A 2D form of RhTeCl (space group C2/m, #12) (2 layers) was studied in rVV10, where its energy of cleavage equals 0.44 J/m^2.
Within rVV10, a 2D form of InGaSeTe (space group P3m1, #156) (3 layers) is found to have an energy of cleavage of 0.38 J/m^2.
A sheet of SiSbTe3 (space group R-3) (2 layers) was studied in r2SCAN+D3(BJ), where its energy of cleavage equals 0.31 J/m^2.
A 2D form of InTe (space group R-3m, #166) (2 layers) was studied in vdW-DF2, where its energy of cleavage equals 0.21 J/m^2.
Within rVV10, a sheet of W3Mo2S6Se4 (space group Cm) (2 layers) is found to have an energy of cleavage of 0.48 J/m^2.
Within PET-OMAD-S+D3(BJ) (machine-learned potential), a 2D form of AgP2BiSe6 (space group R-3, #148) (1 layer) is found to have an energy of cleavage of 0.57 J/m^2.
Within rev-vdW-DF2, a sheet of Sn4Ge4Se5Te3 (space group Pm) (1 layer) (remark: doubtful: the cells may differ in a second way, such as a distortion that only some of them made, so their differences needn't come from the stated change) is found to have an energy of cleavage of 0.47 J/m^2.
Within r2SCAN+D3(BJ), a sheet of W2ReS5Se (space group Cm) (1 layer) is found to have an energy of cleavage of 0.47 J/m^2.
Within HSE06+D3, a 2D form of GeGaSbSe (space group P3m1, #156) (1 layer) is found to have an energy of cleavage of 0.19 J/m^2.
Within LDA, a sheet of SnGeTe3 (space group P-31m) (2 layers) is found to have an energy of cleavage of 0.28 J/m^2.
A 2D form of AgAuCl4 (space group C2/c, #15) (1 layer) was studied in r2SCAN+D3(BJ), where its energy of cleavage equals 0.24 J/m^2.
A 2D form of Hf2ZrS3Se3 (space group P31m, #157) (3 layers) was studied in MACE-MPA-0+D3(BJ) (machine-learned potential), where its energy of cleavage equals 0.45 J/m^2.
Within r2SCAN+D3(BJ), a 2D form of Cu2ZrS3 (space group P2_1/m, #11) (1 layer) is found to have an energy of cleavage of 0.41 J/m^2.
A 2D form of LuH2Br (space group R-3m, #166) (1 layer) was studied in rVV10, where its energy of cleavage equals 0.32 J/m^2.
Within PET-OMAD-S+D3(BJ) (machine-learned potential), a 2D form of In2S3 (space group Cm, #8) (2 layers) is found to have an energy of cleavage of 0.54 J/m^2.
A 2D form of Zr2S3Se (space group C2/m, #12) (1 layer) was studied in r2SCAN+rVV10, where its energy of cleavage equals 0.26 J/m^2.
Within MACE-MPA-0+D3(BJ) (machine-learned potential), a 2D form of Ga6Te5Se (space group Cm, #8) (1 layer) is found to have an energy of cleavage of 0.35 J/m^2.
A 2D form of PtTeSe4 (space group C2/m, #12) (3 layers) was studied in rVV10, where its energy of cleavage equals 0.49 J/m^2.
A sheet of SbSeCl (space group P3m1) (1 layer) was studied in r2SCAN+D3(BJ), where its energy of cleavage equals 0.26 J/m^2.
Within r2SCAN+D3(BJ), a 2D form of SnGeBi4Se8 (space group Cm, #8) (2 layers) is found to have an energy of cleavage of 0.35 J/m^2.
Within rVV10, a 2D form of AlOCl (space group Pca2_1, #29) (1 layer) is found to have an energy of cleavage of 0.21 J/m^2.
Within rVV10, a 2D form of NbMo3S4Se4 (space group Cm, #8) (2 layers) is found to have an energy of cleavage of 0.49 J/m^2.
A sheet of Mo2Se3Te (space group P2/m) (1 layer) was studied in rev-vdW-DF2, where its energy of cleavage equals 0.36 J/m^2.
Within rVV10, a 2D form of SnCl2 (space group C2/m, #12) (2 layers) is found to have an energy of cleavage of 0.37 J/m^2.
A 2D form of CeH2P2O6 (space group P-3m1, #164) (2 layers) was studied in MACE-MPA-0+D3(BJ) (machine-learned potential), where its energy of cleavage equals 0.35 J/m^2.
Within r2SCAN+D3(BJ), a 2D form of CoO2 (space group R-3m, #166) (2 layers) is found to have an energy of cleavage of 0.37 J/m^2.
A sheet of AuGaTe2 (space group Ibam) (2 layers) was studied in PET-OMAD-S+D3(BJ) (machine-learned potential), where its energy of cleavage equals 0.84 J/m^2.
A 2D form of Hf4ZrS5Se5 (space group Cm, #8) (1 layer) was studied in r2SCAN+D3(BJ), where its energy of cleavage equals 0.34 J/m^2.
A sheet of Hf2VSe3Te3 (space group Cm) (2 layers) was studied in r2SCAN+D3(BJ), where its energy of cleavage equals 0.37 J/m^2.
Within r2SCAN+rVV10, a 2D form of FeNiTe (space group P-3m1, #164) (1 layer) (remark: doubtful) is found to have an energy of cleavage of 0.44 J/m^2.
Within rVV10, a 2D form of NbSeSI2 (space group P-1, #2) (1 layer) is found to have an energy of cleavage of 0.31 J/m^2.
A sheet of Bi2Sb2S3Te3 (space group Pm) (2 layers) was studied in rVV10, where its energy of cleavage equals 0.38 J/m^2.